Computed values

| Formula | Space group | Theory | Result |
|---|---|---|---|
| RuCo2NiPtAl5 | #38 | MACE-MPA-0 (machine-learned potential) | volume of the unit cell 255.6 Å³; number of formula units Z 2 |
| Li2Ni3RhO6 | #12 | r2SCAN+U | unit cell volume (24 atoms) 217.7 Å³; volume per atom 9.070 Å³ |
| Ba11(CN2)2N6 | #136 | r2SCAN | unit cell volume 1087 Å³; number of formula units Z 2; volume per atom 23.62 Å³ |
| MgZr3N | Pmmm | OFR2 | unit cell volume (Z = 1) 93.86 Å³; volume per atom 18.77 Å³ |